{"formula": "Y₂PCl₃", "sg": "P4/mmm, tetragonal", "xc": "PET-MAD-S 1.6 (machine-learned potential)", "volume of the conventional unit cell (Z = 1) [Å³]": 162.9}
{"formula": "sodium metaborate (NaBO₂)", "sg": "R-3c, rhombohedral", "xc": "optB88-vdW", "unit cell volume (hexagonal axes, Z = 18) [Å³]": 781.2}
{"formula": "Cu2In2TeS3", "sg": "C2", "xc": "r²SCAN+rVV10", "volume of the unit cell (16 atoms) [Å³]": 366.7}
{"formula": "CoLi₆As₈O₂₄", "sg": "C2, monoclinic", "xc": "r²SCAN+U", "unit cell volume (78 atoms) [Å³]": 922.0}
{"formula": "monoclinic sodium yttrium chloride", "xc": "DFT-r2SCAN", "unit cell volume (Z = 2) [Å³]": 495.7}
{"formula": "Ga₃Co₄Cr", "sg": "P4/mmm, tetragonal", "xc": "DFT-HSE06", "remark": "doubtful", "unit cell volume [Å³]": 101.2, "number of atoms in the cell": 8}
{"formula": "BiNbSbSe6", "sg": "P21/m", "xc": "r²SCAN+rVV10", "volume of the unit cell (Z = 2) [Å³]": 516.6, "volume per atom [Å³]": 28.70}
{"formula": "Cu2FeVO4", "sg": "P2/m", "xc": "r²SCAN+U", "volume of the conventional unit cell [Å³]": 90.56, "number of atoms in the cell": 8}